{"compound": "ZrInCuS3", "space_group": "Cmcm, No. 63", "system": "p-type conduction", "method": "r2SCAN + SOC", "remark": "The undoped crystal's own electrons and holes change the coefficient by 10 μV/K or more up to 10¹⁸ per cm³ at 600 K and up to 10¹⁹ at 900 K, and the second set's often at heavier doping and lower temperature too. Those values hang on the gap, and on giving electrons and holes the same relaxation time. r2SCAN usually makes a gap too narrow. HSE06 gives these bands a gap of 1.14 eV", "maximum power factor divided by relaxation time at 300 K [×10¹⁰ W/(m K² s)]": 7.5, "maximum power factor divided by relaxation time at 600 K [×10¹⁰ W/(m K² s)]": 18, "maximum power factor divided by relaxation time at 900 K [×10¹⁰ W/(m K² s)]": 32}
{"compound": "CuAu-I ordered GaInAs2", "system": "gallium monovacancy complexed with sulfur at the arsenic position, ordered arrangement of the alloy atoms", "method": "HSE06", "transition level ε(-/2-) measured from the VBM [eV]": 0.36, "transition level ε(-/2-) measured down from the CBM [eV]": 0.27}